First-principles data

Compound, Symmetry, Theory, Remark, "E_onset (direct absorption, α = 1/μm) [eV]", Calculated absorption onset energy minus bandgap [eV], "E_onset (direct absorption, α = 10/μm) [eV]", Direct-transition absorption coefficient α(589 nm) [per μm], Photovoltaic efficiency limit of a 0.5 μm film from direct optical transitions [%]
NaTbS2, R-3m, r²SCAN shifted to the HSE06 gap, 4f levels left out, 4.03, 0.85, 4.07, 0.00, 0.0
ordered BaBr0.5Cl1.5, No. 115, r²SCAN+rVV10 shifted to the HSE06 gap, -, 6.65, 0.26, 7.08, 0.00, 0.0
C14H21NO4, No. 2, r²SCAN+rVV10 shifted to the HSE06 gap, -, 3.63, 0.05, 3.66, 0.00, 0.7
RbNaPtCl6, No. 149, r²SCAN+rVV10 shifted to the HSE06 gap, -, 3.71, 0.10, 4.14, 0.00, 0.5
Pd(NO3)2·2H2O, No. 14, r²SCAN+rVV10 shifted to the HSE06 gap, -, 4.56, 0.67, 4.98, 0.00, 0.0
Hg2OCl, No. 15, r²SCAN shifted to the HSE06 gap, -, 2.89, 0.11, 2.91, 0.00, 5.7
LiAlAs2O7, C2, r²SCAN shifted to the HSE06 gap, -, 5.85, 0.27, 6.64, 0.00, 0.0
KBrO3, No. 160, r²SCAN shifted to the HSE06 gap, -, 5.20, 0.00, 5.58, 0.00, 0.0
Rb2Pb(CO3)2, R-3m, r²SCAN shifted to the HSE06 gap + SOC, -, 4.76, 0.16, 4.88, 0.00, 0.0
CsBe2SbBr8, No. 148, r²SCAN shifted to the HSE06 gap + SOC, -, 3.24, 0.03, 3.35, 0.00, 2.6
RbNa2NpI6, No. 146, r²SCAN+rVV10 shifted to the HSE06 gap, -, 4.62, 1.01, 4.77, 0.00, 0.2
K3TlI4, No. 139, r²SCAN shifted to the HSE06 gap + SOC, -, 3.01, 0.00, 3.72, 0.00, 4.5
Rb2KGdI6, No. 5, r²SCAN+rVV10 shifted to the HSE06 gap, -, 4.43, 0.24, 5.44, 0.00, 0.0
PbSiF6, No. 166, r²SCAN shifted to the HSE06 gap, -, 7.93, 0.24, 7.99, 0.00, 0.0
C6H12CuN2O8, No. 43, r²SCAN+rVV10 shifted to the HSE06 gap, -, 4.53, 0.07, 4.63, 0.00, 0.0
NaNpTaO6, No. 163, r²SCAN shifted to the HSE06 gap, -, 4.42, 0.85, 4.81, 0.00, 0.1
NaPa2UO8, No. 22, r²SCAN shifted to the HSE06 gap, -, 3.16, 0.12, 5.30, 0.00, 2.5
YUO4, No. 166, r²SCAN+U shifted to the HSE06 gap, -, 2.95, 0.24, 4.91, 0.00, 4.6
La2ZnHfO6, No. 148, r²SCAN shifted to the HSE06 gap, -, 6.03, 0.06, 6.42, 0.00, 0.0
BiBO3, No. 33, r²SCAN shifted to the HSE06 gap, -, 4.88, 0.06, 5.10, 0.00, 0.0
K2NiNp3O12, C2/m, r²SCAN shifted to the HSE06 gap, -, 2.82, 0.11, 4.02, 0.00, 2.8
CaVBr4, No. 12, r²SCAN+U+rVV10 shifted to the HSE06 gap, -, 4.33, 0.24, 5.94, 0.00, 0.0
FrGd2F7, No. 65, r²SCAN shifted to the HSE06 gap, -, 8.67, 0.32, 8.84, 0.00, 0.0
C22H28Cl6O2Sn2, P-1, r²SCAN+rVV10 shifted to the HSE06 gap, -, 3.67, 0.05, 3.87, 0.00, 0.6